DFT results

Crystal	Symmetry	Functional	Result
Hg₄BeMgS₆	Cm, monoclinic	PET-MAD-S 1.6 (machine-learned potential)	cell volume (Z = 2) 553.7 Å³
KV2Br2Cl4	C2	r²SCAN	unit cell volume 502.9 Å³; number of atoms in the cell 18
CaYLuO4	Cmc21	MACE-MPA-0 (machine-learned potential)	unit cell volume 390.4 Å³; number of atoms in the cell 28
In₂SbBi	R3m, rhombohedral	PET-MAD-S 1.6+D3(BJ) (machine-learned potential)	cell volume V (hexagonal axes, 12 atoms) 431.8 Å³; volume per atom 35.99 Å³